With MACE-MPA-0 (machine-learned potential), we obtain for Sr2CdO3 (I4/mmm) a lowest zone-center optical phonon frequency (negative if imaginary) of 50.75 1/cm.
Calculations on AgTlSiSe4 (I-4) with PBEsol yield a lowest zone-center optical phonon frequency (negative if imaginary) of 43.56 1/cm.
Calculations on CdHgZn2S4 (Cm) (4 GPa) with Stillinger-Weber (force field) yield a lowest zone-center optical phonon frequency (negative if imaginary) of 71.04 1/cm.
With PET-OMAD-S (machine-learned potential), we obtain for TaTiRu6 (P4/mmm) a lowest zone-center optical phonon frequency (negative if imaginary) of 112.6 1/cm.
Calculations on KAlTe2 (I-42d) with PBEsol yield a lowest zone-center optical phonon frequency (negative if imaginary) of 32.99 1/cm, an ε_∞ (isotropic average) of 5.865, a polarization-averaged long-wavelength refractive index of 2.422 and a refractive index difference n_e − n_o of -0.096.
Calculations on ordered InAs0.8Sb0.2 (I-4m2) with WC yield a lowest zone-center optical phonon frequency (negative if imaginary) of 34.00 1/cm.
With PBEsol, we obtain for ε-Ti2N (P42/mnm) (ε_biax = -3% in the (110) plane) a lowest zone-center optical phonon frequency (negative if imaginary) of 45.56 1/cm.
With r2SCAN, we obtain for SrAgBi (P63/mmc) a lowest zone-center optical phonon frequency (negative if imaginary) of 11.33 1/cm.